Simulation summary

| Formula | Space group | System | Functional | Remark | Result |
|---|---|---|---|---|---|
| cubic GaAlCaSr | F4̄3m, no. 216 | - | HSEsol | - | N(E) within ~0.2 eV of EF 0.406 states/eV per atom; mean Fermi velocity ⟨vF⟩ 5.673 10⁵ m/s; G_VRH 25.18 GPa; isotropic Young's modulus in the Voigt–Reuss–Hill (VRH) scheme 61.28 GPa; stiffness matrix element C11 52.38 GPa; stiffness matrix element C12 27.90 GPa |
| Cu2Ni3Sn2 | Cm | +4.5% shear strain between [100] and [010] | r2SCAN+SOC | - | N(E) within ~0.2 eV of EF 0.611 states/eV per atom |
| ScW2B6 | P6/mmm | - | PBEsol | doubtful | N(E) within ~0.2 eV of EF 0.356 states/eV per atom |
| tetragonal WTi₂ | I4/mmm, no. 139 | -3% biaxial strain in the (001) plane | HSE06 | - | N(E) within ~0.2 eV of EF 1.100 states/eV per atom; mean Fermi velocity ⟨vF⟩ 3.583 10⁵ m/s; elastic strain energy 20.79 meV per atom; mean biaxial stress (tension positive) -7.141 GPa |
| Ta7Ni | I4/mmm | at 1.5 GPa | MS-PBEl | - | N(E) within ~0.2 eV of EF 0.720 states/eV per atom |
| L10 PdNi | - | - | r2SCAN | - | N(E) within ~0.2 eV of EF 1.266 states/eV per atom; mean Fermi velocity ⟨vF⟩ 3.204 10⁵ m/s; spin polarization near the Fermi level -79.38 %; largest on-site spin moment 0.966 μ_B |
| B2 GaRu | Pm3̄m, no. 221 | -1.5% biaxial strain in the (001) plane | HSE06 | - | N(E) within ~0.2 eV of EF 0.503 states/eV per atom; mean Fermi velocity ⟨vF⟩ 8.579 10⁵ m/s; elastic strain energy 5.444 meV per atom; mean biaxial stress (tension positive) -5.261 GPa |
| tetragonal SnRuLu | P4/nmm, no. 129 | on the lattice of LaRuSn | rev-vdW-DF2 | - | N(E) within ~0.2 eV of EF 0.801 states/eV per atom |